Calculated properties

| formula | symmetry | functional | cell volume (hexagonal axes) [Å³] | number of formula units Z |
|---|---|---|---|---|
| HgInAsSe | R3m, rhombohedral | LDA | 336.3 | 3 |